DFT results

The (1 0 0) facet of triclinic Ti₄Ca₄O₁₁ (space group P1) was studied in DFT (r2SCAN), where its surface energy equals 1.13 J/m².

CaMg30ZnO32 (space group P4/mmm) was studied in DFT (r2SCAN), where its hole mass (in the ab plane) equals 23 m_e and its hole mass (along c) equals 0.73 m_e.

rhombohedral Sc₃Tl₂CsF₁₂ (space group R3̄m) was studied in DFT (r2SCAN), where its electron density of states mass equals 20 m_e, its effective density of conduction states at 300 K equals 2.3e+21 per cm³, its distance to the next conduction band equals 0.00 eV, its hole mass equals 3.8 m_e, its hole density of states mass equals 3.5 m_e and its effective density of valence states at 300 K equals 1.6e+20 per cm³.

orthorhombic CrSCl (space group Pmmn) was studied in PBEsol+SOC, where its largest spin moment on one atom equals 2.896 μB and its largest orbital moment on one atom, in size equals 0.025 μB.

Sc2NiSe (space group Cmcm) was studied in DFT (r2SCAN), where its electrons per atom (filled shells, Sc 3d) equals 1.9, its band centre from the Fermi level (filled shells, Sc 3d) equals -2.32 eV, its electrons per atom (filled shells, Ni 3d) equals 8.9, its band centre from the Fermi level (filled shells, Ni 3d) equals -2.09 eV, its electrons per atom (filled shells, Se 4p) equals 4.8 and its band centre from the Fermi level (filled shells, Se 4p) equals -4.60 eV.

A vacancy–F defect pair (Vac(La)–F(O)) in hexagonal La₂O₃ was studied in DFT (r2SCAN) (remark: F_O–v_La can rearrange into a lower defect), where its transition level above valence band (-2/-3) equals 4.39 eV and its transition level above valence band (-3/-4) equals 4.45 eV.

Within r²SCAN+rVV10 and r²SCAN, triclinic AsS₅F (space group P1) is found to have an electron Frohlich coupling of 0.549, an electron polaron binding of 15 meV, an electron polaron mass of 0.73 m_e, a hole Frohlich coupling of 0.563, a hole polaron binding of 16 meV and a hole polaron mass of 0.81 m_e.

amorphous 88SiO2–12TiO2 (mol%) was studied in DFT (r2SCAN) (remark: a learned potential made the glass), where its static dielectric constant equals 4.485.

cubic SnPdMg (space group F4̄3m) was studied in DFT (r2SCAN), where its wavelength (dip in reflectance) equals 440 nm and its reflectance (dip in reflectance) equals 12 %.

monoclinic MnH₂CPO₆ (space group C2/m) was studied in r²SCAN+U, where its mean phonon frequency (Mn) equals 182 cm-1, its mean phonon frequency (H) equals 1596 cm-1, its mean phonon frequency (C) equals 976 cm-1, its mean phonon frequency (P) equals 635 cm-1 and its mean phonon frequency (O) equals 505 cm-1.

Within r²SCAN shifted to the HSE06 gap, stannite-type ZnCu₂SiS₄ is found to have a calculated onset above band gap of 0.12 eV, an onset of direct absorption at 10 per μm of 3.72 eV, a direct absorption at 589 nm of 0.00 per μm and an efficiency of an ideal solar cell 0.5 μm thick by direct absorption of 8.7 %.

Im-3m Nb(100) on Pnma SrY2O4(001) was studied in r²SCAN+rVV10 (remark: this method failed a lab check: work of separation), where its work of separation equals 1.91 J/m².

Within r²SCAN+rVV10, monoclinic SnLi₂S₃ (space group C2/c) is found to have a density of 3.53 g/cm³, an energy above competing phases of -23 meV/atom and a cohesive energy of 3.72 eV/atom. When SnLi2S3 (C2/c) is measured, the density is 3.507 g/cm³ (monoclinic, X-ray density).

Within DFT (r2SCAN), monoclinic Al₃Ta₄Ti₂C₃ (space group C2/c) is found to have an elastic constant (C44) of 150 GPa, an elastic constant (C55) of 150 GPa, an elastic constant (C66) of 133 GPa, an elastic constant (C15) of 0.1 GPa, an elastic constant (C25) of -0.1 GPa and an elastic constant (C35) of 0.1 GPa.

amorphous In40Sn34Si26 oxide was studied in r²SCAN+rVV10 (remark: a learned potential made the glass), where its harmonic heat capacity (500 K) equals 0.495 J/(g K) and its harmonic heat capacity (600 K) equals 0.515 J/(g K).

Within DFT (r2SCAN), Li3Mg2PdO6 (space group C2/m) is found to have a plasma frequency of 1.37 eV, a rms Fermi velocity of 1.47 ×10⁵ m/s, a resistivity times mean free path of 40.0 ×10⁻¹⁶ Ω m², a lowest plasma frequency of 1.21 eV, a highest plasma frequency of 1.48 eV and a resistivity times mean free path along best axis of 35.2 ×10⁻¹⁶ Ω m².

Within PBEsol+D3(BJ), orthorhombic Hg₂MgTe₃ (space group Imm2) is found to have a lowest optical phonon at the zone centre (negative if imaginary) of 19.49 cm⁻¹.

rhombohedral SnBi₂SrO₆ (space group R3) was studied in r²SCAN shifted to the HSE06 gap, where its refractive index at long wavelengths equals 2.21, its electronic permittivity equals 4.88, its refractive index at 589 nm equals 2.30, its birefringence at long wavelengths equals 0.048, its birefringence at 589 nm equals 0.060 and its Abbe number equals 18.

C28H32O4S2 (space group P-1) was studied in r²SCAN+rVV10, where its field gradient Vzz (S) equals 16.8 ×10²¹ V/m², its field gradient's asymmetry (S) equals 0.56, its quadrupole coupling size (S) equals 28.2 MHz and its highest NQR line (S) equals 14.8 MHz.

Within HSE06 + SOC, electron transport in rhombohedral LuRbS₂ (space group R3̄m) is found to have a Seebeck coefficient at 300 K (doping 1e+18 per cm³) of -520 μV/K, a Seebeck coefficient at 300 K (doping 1e+19 per cm³) of -324 μV/K, a Seebeck coefficient at 300 K (doping 1e+20 per cm³) of -144 μV/K and a Seebeck coefficient at 300 K (doping 1e+21 per cm³) of -38 μV/K.

orthorhombic Bi₂InPd₈ (space group Immm) was studied in DFT (r2SCAN), where its net moment equals 0.00 μB per atom.

stillwellite-type BaBPO₅ was studied in DFT (r2SCAN), where its gap slope with pressure equals 62.5 meV/GPa, its calculated gap slope with log volume equals -5.51 eV, its calculated least direct gap slope with log volume equals -5.51 eV and its hydrostatic bulk modulus equals 88.0 GPa.

Within DFT (r2SCAN), Ag2MnGeS4 (space group I-42m) is found to have a bulk modulus of 62 GPa.

A Sr vacancy defect in tetragonal TaGaSr₂O₆ (space group I4/m) (growth conditions most conducive to defect formation) was studied in r²SCAN with HSE06 band edges (remark: further charges may be stable), where its formation energy with Fermi level at valence band top (charge +2) equals 3.36 eV, its formation energy with Fermi level at valence band top (charge 0) equals 4.43 eV, its formation energy with Fermi level at valence band top (charge -1) equals 4.72 eV and its formation energy with Fermi level at valence band top (charge -2) equals 5.52 eV.